Computed values

* trigonal Fr2NaCrH6 (space group P-3m1): r2SCAN meta-GGA average volume per atom 20 Å^3/atom
* rhombohedral HfMo2Be9 (space group R-3m): r2SCAN meta-GGA Fermi-level density of states g(EF) in the presence of SOC 0.09 per eV per atom
* tetragonal Ca2MgGe2 (space group P4/mbm): r2SCAN meta-GGA D_calc 3.45 g cm⁻³, formation energy with respect to competing phases 88 meV/atom, cohesive energy 3.34 eV per atom, density of states at the Fermi level 0.40 per eV per atom
* rhombohedral Sr6YGa(BO3)6 (space group R-3): r2SCAN meta-GGA n-type DOS effective mass 0.54 m_e, NC (300 K) 1e+19 per cm³, energy offset of the second conduction band from the first 0.79 eV, mh 21 m_e, mdh* 23 m_e, hole effective density of states (Nv) at 300 K 2.7e+21 per cm³
* largely disordered W3Y on amorphous Al2O3 with 4.5 O/nm² between them: r2SCAN meta-GGA (remark: a learned potential made the glass; this method failed its lab check) effective gate work function φm,eff 3.734 eV
* tetragonal Ba2MgPt3Ga4 (space group P-4m2): r2SCAN meta-GGA closest Pt–Ga contact distance 2.59 angstrom, closest Mg–Ga contact distance 2.68 angstrom, closest Ba–Ga contact distance 3.44 angstrom
* monoclinic Na2PaUO6 (space group P2_1/c): r2SCAN shifted to the HSE06 gap direct absorption onset at α = 1 μm⁻¹ 4.00 eV, theoretical absorption onset relative to the band gap 0.11 eV, direct absorption onset at α = 10 μm⁻¹ 6.07 eV, α_direct at λ = 589 nm 0.00 per μm, ideal solar cell efficiency for a 0.5 μm thick absorber with direct absorption only 0.0 %
* tetragonal Ca8Y (space group I4/mmm): r2SCAN+rVV10 shear modulus μ 9 GPa, Young's modulus (Y) 24 GPa
* Li2ZnSnS4 (space group Pc): r2SCAN meta-GGA closest Zn–S contact distance 2.33 angstrom, closest Sn–S contact distance 2.40 angstrom, closest Li–S contact distance 2.42 angstrom
* trigonal GaGeIO6 (space group P312): DFT (PBEsol) (remark: without LO-TO splitting) highest-frequency Γ mode without LO–TO splitting 620 cm-1
* Cs2TlGa3F12 (space group R-3m): r2SCAN meta-GGA E(VB) − E(VB−1) 1.69 eV
* CuAlTiS4 (space group Imma), at 300 K: r2SCAN meta-GGA frequency at which the normalised accumulated lattice thermal conductivity for 100 nm crystallites reaches 50% 64 cm-1, frequency at which the normalised accumulated lattice thermal conductivity for 100 nm crystallites reaches 90% 175 cm-1
* tetragonal Y2ZrInN (space group P4/mmm): r2SCAN meta-GGA real part of the dielectric constant at a wavelength of 633 nm 7.0, Im(ε) at 633 nm 21
* tetragonal CaLa3Zn4 (space group P4/mmm): r2SCAN meta-GGA formation energy -0.3 eV per atom
* orthorhombic Ir2GeSb (space group Pmc2_1): r2SCAN meta-GGA (remark: metallic, and in good metals electrons carry most of the heat) electronic contribution to the thermal conductivity at 300 K (Wiedemann–Franz law) 37 W/m·K, K/G 2.18, compressional wave velocity 4.48 km/s, speed of sound (transverse waves) 2.39 km/s, vm 2.67 km/s, θ_Debye 307 K, minimum phonon thermal conductivity 0.77 W/m·K
* monoclinic Ba2FeO4 (space group P2_1/c), (010) face, terminated by BaO over BaO, from the bulk band edges: r2SCAN+U surface ionization energy 3.8 eV
* CoPS (space group P213): DD-RSH-CAM theoretical widest band gap in the vicinity of the Fermi level 2.343 eV, theoretical energy of the lowest unoccupied state relative to the highest occupied state 2.343 eV; vs observed: CoPS (pyrite-type derivative, tetragonal): band gap 0.4 eV (298 K)
* Ga in place of Si at the interface of ScSi(010) on Si(001), 1.69×10¹⁴ per cm²: r2SCAN meta-GGA (remark: the Fermi level reaches a band edge; a lone dopant may differ; an idealized interface; this method failed its lab check) change in electron barrier height upon doping 0.04 eV
* HfPtSi (space group P-62m): PET-OMAD-S (machine-learned potential) Debye temperature from elastic constants 306.7 K
* monoclinic BaCuOsO5 (space group C2/c), Mössbauer signal from 189Os nuclei: r2SCAN meta-GGA Os isomer shift relative to a ¹⁸⁹Ir source -1.16 mm/s
* rhombohedral CaSnF6 (01-12)/tetragonal HgCdTe2 (100) [zincblende (110)]: r2SCAN+rVV10 work of separation per unit area 0.23 J/m^2, minimum atom–atom distance between film and substrate 2.40 angstrom, dipole potential step across the interface -0.11 eV
* amorphous Si74C13N13 at 2.398 g/cm³: r2SCAN+rVV10 (remark: a learned potential made the glass) Cahill–Pohl κ_min at 300 K 1.2 W/m·K, Cahill minimum lattice thermal conductivity κ_min at high temperature 1.5 W/m·K, longitudinal sound velocity 8.10 km/s, shear-wave velocity VS 4.93 km/s
* NH4SnBr3 (space group P21): r2SCAN+rVV10 per-atom electron population of the occupied Sn(5p) states 1.2, occupied Sn 5p band center relative to the valence band maximum -3.37 eV, per-atom electron population of the occupied Br(4p) states 5.5, occupied Br 4p band center relative to the valence band maximum -2.46 eV
* triclinic La3Y2In (space group P-1): r2SCAN meta-GGA C45 -2.9 GPa, C46 -0.8 GPa, C56 -0.2 GPa